Calculated properties

| Crystal | Space group | Theory | Energy of the lowest competing structure found in a search relative to this crystal [meV/atom] |
|---|---|---|---|
| AgCuCdSiTe4 | I-4 | a search for other structures (r²SCAN, from learned potentials' guesses) | -6 |